First-principles data

PBEsol gives trigonal Pb2MgSe3 [No. 164] a unit cell volume (6 atoms) of 154.3 Å³.
PBEsol predicts that trigonal TiHf2GeC4 [No. 156] has a conventional cell volume (Z = 1) of 112.4 Å³.
LDA gives rhombohedral GeGa2Te4 [No. 166] a unit cell volume (hexagonal axes) of 544.2 Å³ and a number of formula units Z of 3.
PET-OMat-S (machine-learned potential) predicts that tetragonal ordered CoS0.5Se0.5 [No. 122] has a cell volume of 268.4 Å³ and a number of atoms in the cell of 16.
PET-MAD-S 1.6 (machine-learned potential) gives orthorhombic GaAlNBi [No. 25] a volume of the conventional unit cell (Z = 1) of 77.50 Å³ and a volume per atom of 19.38 Å³.
PET-OMat-S (machine-learned potential) gives tetragonal HgPb3Se4 [No. 123] a conventional cell volume of 230.0 Å³ and a number of atoms in the cell of 8.
r2SCAN+rVV10 gives orthorhombic Bi3PtSr3Fr5 [No. 31] a cell volume V (24 atoms) of 1086 Å³.
r2SCAN gives LiO [C2/m] a cell volume (8 atoms) of 69.87 Å³.
r2SCAN gives rhombohedral hafnium indium carbide [No. 160] a unit cell volume (hexagonal axes, 12 atoms) of 211.4 Å³.
PBE gives cubic ArAl2F6 [No. 227] a volume of the unit cell of 952.6 Å³ and a number of formula units Z of 8.
EAM (force field) gives tetragonal AlNiPt2Co2 [No. 99] (remark: doubtful: it relaxed to a cell whose proportions differ from the given one's by over 8%) a unit-cell volume (Z = 1) of 78.66 Å³ and a volume per atom of 13.11 Å³.
PBEsol predicts that Cu3Au5 [I4/mmm] has a volume of the conventional unit cell (Z = 2) of 240.7 Å³.
GFN1-xTB (tight binding) gives Pb5Sn2Te7 [Immm] a cell volume V of 801.1 Å³ and a number of formula units Z of 2.
r2SCAN+U predicts that orthorhombic VCoO3 [No. 63] has a cell volume V of 281.8 Å³, a number of formula units Z of 4 and a volume per atom of 14.09 Å³.
PBEsol predicts that cubic ZnCu2Sc [No. 221] has a cell volume V of 230.4 Å³ and a number of atoms in the cell of 16.
r2SCAN gives monoclinic lead(II) arsenate [No. 14] a conventional cell volume of 400.4 Å³ and a number of formula units Z of 2.
r2SCAN predicts that hexagonal Cu2Ba2Rb3 [No. 187] has a unit-cell volume (Z = 1) of 392.3 Å³.
LDA predicts that tetragonal AlInGe2 [No. 123] has a unit cell volume of 78.35 Å³, a number of formula units Z of 1 and a volume per atom of 19.59 Å³.
LDA gives AuO2 [Cmcm] (remark: doubtful: it relaxed to a cell whose proportions differ from the given one's by over 8%) a unit cell volume (Z = 4) of 138.7 Å³.
r2SCAN gives hexagonal Zr5BSn3 [No. 193] a volume of the conventional unit cell (Z = 2) of 369.3 Å³.
HSE06 gives triclinic TlRb3CsBr5 [No. 1] a unit-cell volume of 431.3 Å³ and a number of atoms in the cell of 10.
PBEsol predicts that monoclinic B2Al2NP3 [No. 5] has a cell volume of 211.0 Å³ and a number of formula units Z of 2.
r2SCAN+rVV10 gives Rb2NaSbCl6 [Fm-3m] a unit cell volume of 1184 Å³ and a number of formula units Z of 4.
r2SCAN gives Li2CuAsS4 [I-42m] a volume of the unit cell of 307.6 Å³ and a number of formula units Z of 2.
HSE06 gives orthorhombic lithium metasilicate [No. 36] a conventional cell volume (Z = 4) of 235.2 Å³.
HSE06 gives γ-silver(I) tungstate [No. 227] a cell volume V (56 atoms) of 840.6 Å³.
r2SCAN predicts that Ni3In [P63/mmc] has a volume of the conventional unit cell (8 atoms) of 101.5 Å³ and a volume per atom of 12.69 Å³.
BEEF-vdW predicts that tetragonal Nb3As2 [No. 83] has a unit cell volume (20 atoms) of 348.8 Å³.
r2SCAN+SOC gives monoclinic Ga2In2Se3S [No. 6] a cell volume V of 242.2 Å³ and a number of formula units Z of 1.
r2SCAN+rVV10 predicts that monoclinic OsTm4TbTe4 [No. 8] has a unit cell volume of 562.0 Å³, a number of formula units Z of 2 and a volume per atom of 28.10 Å³.
r2SCAN gives HfRhPtZn [I-4m2] a unit cell volume (8 atoms) of 124.3 Å³.
r2SCAN+rVV10 gives cubic cesium europium chloride [No. 221] a unit-cell volume (5 atoms) of 173.8 Å³ and a volume per atom of 34.76 Å³.